Computed values

r2SCAN+D3 gives amorphous Si–Sb–Te (17 at.% Si, 14 at.% Sb and 69 at.% Te) (remark: a learned potential made the glass) an E_form of 0.020 eV per atom.
r2SCAN meta-GGA gives amorphous SiLaTiOx (Si:La:Ti = 51:39:10) (remark: a learned potential made the glass) an E_form of -3.287 eV per atom.